Computed values

Task: estimate the DFT (r2SCAN) result for tetragonal Hf₂Pd₂Sn (space group P4/mbm).
Answer: density of states at the Fermi energy including spin-orbit interaction 0.40 per eV per atom

Q: What does DFT (r2SCAN) give for LaIr2Ga2 (space group I4/mmm)?
A: The density of states at the Fermi energy including spin-orbit interaction is 0.41 per eV per atom.

Q: What does r2SCAN+rVV10 give for trigonal Hg₃UF₆ (space group P3̄1m)?
A: The density of states at the Fermi energy including spin-orbit interaction is 0.09 per eV per atom.

Task: estimate the DFT (r2SCAN) result for monoclinic Ag₂Pt₃O₈ (space group C2/m).
Answer: density of states at the Fermi energy including spin-orbit interaction 0.28 per eV per atom

Task: estimate the r2SCAN+rVV10 result for hexagonal CeAuSb (space group P6₃/mmc).
Answer: density of states at the Fermi energy including spin-orbit interaction 0.05 per eV per atom

Task: estimate the DFT (r2SCAN) result for monoclinic RuBiAs (space group P2₁/c).
Answer: density of states at the Fermi energy including spin-orbit interaction 0.49 per eV per atom

Task: estimate the DFT (r2SCAN) result for Mg6AgSn (space group P4/mmm).
Answer: density of states at the Fermi energy including spin-orbit interaction 0.34 per eV per atom

Task: estimate the DFT (r2SCAN) result for cubic Bi₁₂NbO₂₀ (space group I23).
Answer: density of states at the Fermi energy including spin-orbit interaction 0.18 per eV per atom